Computed values

Co₂TaSi [No. 225] | DFT (r2SCAN) | density ρ 10.87 g/cc | E_compound − E_competing phases 154 meV/atom | atomisation energy per atom 5.85 eV atom⁻¹ | DOS at EF 0.25 per eV per atom
melt-quenched amorphous (ZnO)₀.₇₁₃(Ga₂O₃)₀.₀₉₈(SiO₂)₀.₁₃₈(In₂O₃)₀.₀₅₂ | r2SCAN+rVV10 (remark: a learned potential made the glass) | density ρ 5.247 g/cc | modulus of elasticity 93.188 GPa | average number of nearest neighbors per cation 4.348 | mean bond length 1.947 Å | energy of formation ΔEf -1.892 eV atom⁻¹